DFT results

the scandium yttrium gallium nitride Sc₃Y₂GaN₆ (space group P3m1, #156) was studied in HISS, where its unit-cell volume equals 170.6 Å³ and its number of formula units Z equals 1.